DFT results

Cs3 K2 P3 Th1 (#12) was studied in r2SCAN+rVV10, where its total magnetic moment per atom equals 0.0 μB per atom.